DFT results

Crystal & Space group & System & Theory & Remark & Result \\
\hline
V$_5$Pd & Cmmm & - & r²SCAN & - & lowest optical phonon frequency at Γ (imaginary shown as negative) 144.3 cm⁻¹ \\
K$_2$CuTe$_2$ & C2/m & - & r2SCAN+rVV10 & - & calculated band gap with SOC 0.00 eV \\
Mg4ZnGa & I422 & - & vdW-DF3-opt1 & - & calculated energy gap 0.0 eV \\
Ce$_2$CmO$_6$ & P-3m1 & - & r²SCAN & - & PDOS(E$_F$) of cerium 5d orbitals per eV per atom of Ce 0.010; PDOS(E$_F$) of cerium 4f orbitals per eV per atom of Ce 0.036; curium 6d projected DOS at the Fermi energy per eV per curium atom 0.024; curium 5f projected DOS at the Fermi energy per eV per curium atom 0.70; PDOS(E$_F$) of oxygen 2p orbitals per eV per atom of O 0.14 \\
beta-Ga$_2$O$_3$ & - & ($\mathrm{C_{O}}$–$\mathrm{In_{Ga}}$) defect complex & HSE06 & - & binding energy (> 0 is attractive) for $\mathrm{C_{O}}^{•••}$ + $\mathrm{In_{Ga}}^{×}$ → ($\mathrm{C_{O}}$-$\mathrm{In_{Ga}}$)$^{•••}$ -0.09 eV; binding energy (> 0 is attractive) for $\mathrm{C_{O}}^{×}$ + $\mathrm{In_{Ga}}^{×}$ → ($\mathrm{C_{O}}$-$\mathrm{In_{Ga}}$)$^{×}$ -0.18 eV; binding energy (> 0 is attractive) for $\mathrm{C_{O}}$′ + $\mathrm{In_{Ga}}^{×}$ → ($\mathrm{C_{O}}$-$\mathrm{In_{Ga}}$)′ -0.23 eV; binding energy (> 0 is attractive) for $\mathrm{C_{O}}$′′ + $\mathrm{In_{Ga}}^{×}$ → ($\mathrm{C_{O}}$-$\mathrm{In_{Ga}}$)′′ -0.04 eV \\
Hg$_2$CdS$_3$ & Cmc2$_1$ & - & r2SCAN+SOC & The undoped crystal's own electrons and holes change the coefficient by 10 μV/K or more up to 10¹⁸ per cm³ at 600 K and up to 10¹⁹ at 900 K, and the second set's often at heavier doping and lower temperature too. Those values, of which some even have their sign reversed, hang on the gap, and on giving electrons and holes the same relaxation time. r2SCAN usually makes a gap too narrow. HSE06 gives these bands a gap of 1.02 eV & S (undoped, 300 K) -617 μV K⁻¹; S (undoped, 600 K) -297 μV K⁻¹; S (undoped, 900 K) -194 μV K⁻¹ \\
Mn$_4$CuC$_2$As & P-6m2 & using the Mn$_4$AuC$_2$As cell parameters & BEEF-vdW & - & electronic density of states near the Fermi level (within about 0.2 eV) 0.504 states/eV per atom; spin polarization P close to the Fermi level -28.37 %; maximum local spin moment 2.481 Bohr magnetons \\
Ba4SSe3 & Cmmm & - & PET-OMAD-S (machine-learned potential) & without LO-TO splitting & highest Γ-point phonon frequency 168 cm⁻¹ \\
BaSb2B4O12 & C2/c & electrons & r2SCAN+SOC & - & thermopower at room temperature for a doping level of 1e+18 cm⁻³ -446 μV K⁻¹; thermopower at room temperature for a doping level of 1e+19 cm⁻³ -252 μV K⁻¹; thermopower at room temperature for a doping level of 1e+20 cm⁻³ -93 μV K⁻¹ \\
ZnRhF$_5$ & C2/c & - & r²SCAN & - & dE_g/dP 24.0 meV/GPa; calculated volume deformation potential of the band gap a$_V$ -1.66 eV; calculated direct band gap deformation potential ∂E$_g$,dir/∂ln V -1.66 eV; K 69.0 GPa \\
Mg$_3$Al$_2$S$_5$Se & R3 & - & GGA-PBEsol & - & m$_e$* 0.29 m_e \\
Y$_2$Ni$_{12}$P$_7$ & P-3 & - & r²SCAN & - & real dielectric function ε$_1$(633 nm) -1.0; imaginary part of the dielectric constant at a wavelength of 633 nm 15 \\